Calculated properties

[PBE] Ba4Mg3Fe2As6 [Cmcm]: unit cell volume = 1587 Å³, number of atoms in the cell = 60
[r2SCAN] cobalt (Co) [Im-3m]: unit cell volume (2 atoms) = 21.91 Å³, volume per atom = 10.95 Å³